Calculated properties

[r2SCAN+U] BiCo4O8 [C2/m]: electrons per atom (filled shells, O 2p) = 4.9, band centre from the valence band top (filled shells, O 2p) = -3.78 eV